First-principles data

intermetallic LaCuSn in F-43m, cubic / DFT-PBEsol / Hill-averaged Poisson ratio 0.286 / longitudinal wave speed c<sub>L</sub> in a polycrystal 4.105 km/s / isotropic aggregate V<sub>S</sub> 2.246 km/s / elastic-constant Debye temperature T<sub>D</sub> 256.9 K